DFT results

When the XPS Ga 2p3/2 signal of BiGaO3 (#54) is calculated with DFT-HSE06, the EB measured from E_VBM is 1112.54 eV.
When the XPS V 2p3/2 signal of CaV2O6 (#12) is calculated with DFT-HSE06, the EB measured from E_VBM is 514.11 eV.
We ran DFT-HSE06 on the XPS Mo 3d5/2 signal of La2MoO6 (#121) and found that its EB measured from E_VBM is 228.46 eV.
We ran DFT-r2SCAN on the XPS Ca 2p signal of rock-salt CaS (#225) (reference: calcium, in space group 225) and found that its EB measured from E_VBM is 344.96 eV, its ΔBE is -1.24 eV, its initial-state contribution to the core-level shift is -3.16 eV and its relaxation contribution to the binding energy shift is 1.92 eV.
We ran DFT-HSE06 on the XPS As 3d5/2 signal of ZnAlAsS (#160) and found that its EB measured from E_VBM is 39.38 eV.
We ran DFT-r2SCAN on the Ge 3d core level of Ge3Si (P-4m2) (reference: germanium, in space group 227) and found that its EB measured from E_VBM is 29.23 eV, its ΔBE is -0.13 eV, its initial-state contribution to the core-level shift is -0.18 eV and its relaxation contribution to the binding energy shift is 0.06 eV.
We ran DFT-r2SCAN on the XPS Ti 2p signal of Ca3Ti2O7 (#36) (reference: titanium, in space group 194) and found that its EB measured from E_VBM is 455.05 eV, its ΔBE is 1.25 eV, its initial-state contribution to the core-level shift is -0.60 eV and its relaxation contribution to the binding energy shift is 1.85 eV.
We ran DFT-HSE06 on the Ag 3d5/2 core level of C14H18Ag2I4N2 (P-1) and found that its EB measured from E_VBM is 364.82 eV.
When the O 1s core level of HgO (P3221) (reference: IrO2, in space group 136) is calculated with DFT-r2SCAN, the EB measured from E_VBM is 528.36 eV, the ΔBE is -1.64 eV, the initial-state contribution to the core-level shift is -2.15 eV and the relaxation contribution to the binding energy shift is 0.51 eV.